Calculations on Ba2ZnSn in Imm2, #44 with DFT-HSE06 yield a mean Fermi velocity of 2.635 10⁵ m/s.
Calculations on a V_O center in BaAl2O(BO3)2 in R32, #155 (Wyckoff position 18f (0.03, 0.57, 0.93), at the chemical potential limit most favorable to the defect) with r²SCAN with HSE06 band edges yield a formation energy with Fermi level in mid gap of 2.11 eV.
With DFT-r2SCAN, we obtain for Sc3Ru2Cd in P4/mmm (remark: without LO-TO splitting) a highest zone-center phonon frequency of 305 cm⁻¹.
With DFT-r2SCAN, we obtain for Cs3P6N11 in P4132, #213 (remark: without LO-TO splitting) a highest zone-center phonon frequency of 1239 cm⁻¹.
Calculations on LaZn on 6H-SiC(0001) with DFT-r2SCAN yield an interface energy of 1.44 J/m².
With r²SCAN+rVV10, we obtain for Mo3VSe3Te5 in P3m1, #156 (under an applied pressure of 1.5 GPa) a change in volume of -3.569 %.
Calculations on Pb2NpTeO8 in P21/c, #14 with DFT-r2SCAN yield an other spins edge below the valence band top of 0.24 eV and an other spins edge above the conduction band bottom of 0.15 eV.
With DFT-r2SCAN, we obtain for ordered Mg0.5Zn0.5S0.75Se0.25 in R-3m, #166 a density of 4.198 g/cm³, a mean distance to the nearest neighbour of 2.581 Å, a lattice constant a of 3.675 Å, a lattice constant c of 35.97 Å and a mean distance from the Zn site to its 6 nearest neighbours of 2.596 Å.
With DFT-r2SCAN, we obtain for YPdAg in I4mm, #107 a mean Bader charge (Y) of 1.69 e, a mean Bader charge (Pd) of -1.05 e and a mean Bader charge (Ag) of -0.64 e.
With DFT-r2SCAN, we obtain for recoil-free γ-ray resonance absorption by iridium-193 in RhIr(BO3)2 in R-3, #148 an isomer shift against Ir metal (Ir) of -2.35 mm/s.
With r²SCAN+D3(BJ), we obtain for In3Ga3S2Te4 in Cm, #8 a hole mass (harmonic mean over directions) of 0.664 m_e.
With HSE06 with spin-orbit coupling where it matters, averaged at 300 K, over all directions, we obtain for Al2Se3 in Cc, #9 (carriers: holes) a mean hole mass in HSE06 of 1.49 mₑ.
Calculations on Rb3Ac2PuSe6 in C2/m, #12 with r²SCAN+rVV10 yield an electrons per atom (filled shells, Pu 5f) of 5.3, a band centre from the valence band top (filled shells, Pu 5f) of -0.57 eV, an electrons per atom (filled shells, Se 4p) of 4.8 and a band centre from the valence band top (filled shells, Se 4p) of -2.02 eV.
Calculations on thortveitite-type In2Si2O7 (110) (outermost layer 2 O, subsurface In, from the bulk band edges) with DFT-HSE06 yield a surface electron affinity of 3.89 eV.
Calculations on C10H14Cl2N4OZn in P-1 with r²SCAN+rVV10 yield a volume of 10.3 Å³ per atom.
With r²SCAN+U, we obtain for cubic perovskite TlCoF3 a highest mode slope of 13.0 cm-1/GPa, a highest mode Gruneisen parameter of 2.94, a least Gruneisen parameter of modes from 50 cm-1 of -0.11 and a bulk modulus of 85 GPa.
Calculations on BaRh6As4 in P-6m2, #187 with DFT-r2SCAN yield a plasma frequency of 3.18 eV, a rms Fermi velocity of 3.70 ×10⁵ m/s, a resistivity times mean free path of 18.9 ×10⁻¹⁶ Ω m², a lowest plasma frequency of 3.15 eV, a highest plasma frequency of 3.24 eV and a resistivity times mean free path along best axis of 18.2 ×10⁻¹⁶ Ω m².
Calculations on Hf2N2S in P-3m1, #164 with DFT-r2SCAN yield a shear modulus of 88.2 GPa, a Young's modulus of 227 GPa, a Poisson ratio of 0.29, a density of 9.73 g/cm³, a hydrostatic bulk modulus of 177 GPa and a universal anisotropy index of 0.49.
In experiments on NiCo2O4 (spinel, Fd-3m), the density is 6.015 g/cm³ (X-ray density). Calculations on NiCo2O4 in Imma, #74 with r²SCAN+U yield an energy above hull of 20 meV/atom and a density of 6.10 g/cm³.
With DFT-r2SCAN, we obtain for Y3Os2O10 in P-1, #2 a sizes of spin moments (with spin-orbit coupling, Os) of 0.20 μB and a net spin moment (with spin-orbit coupling) of 0.96 μB per formula unit.
With r²SCAN with the gap of HSE06, with independent particles, we obtain for CoSc2RhTe2 in P-4m2, #115 a film's extinction coefficient k at 365 nm of 2.07 and a film's refractive index n at 365 nm of 3.39.
With DFT-r2SCAN, we obtain for GeTa2O6 in Cc, #9 a mean Bader charge (Ge) of 1.43 e, a mean Bader charge (Ta) of 3.04 e and a mean Bader charge (O) of -1.25 e.
With r²SCAN+rVV10, we obtain for CuGa3P2Se2 in Fmm2, #42 a net magnetic moment of 0.00 μB per atom.
With DFT-r2SCAN, we obtain for Zr2V3Ge4 in P21/c, #14 a calculated band gap of 0.00 eV.